Computed values

cubic LiRh2Al in Fm-3m
functional: PBEsol
unit cell volume (16 atoms): 200.3 Å³

monoclinic Al in C2/m
functional: MEAM (force field)
unit cell volume: 33.08 Å³
number of atoms in the cell: 2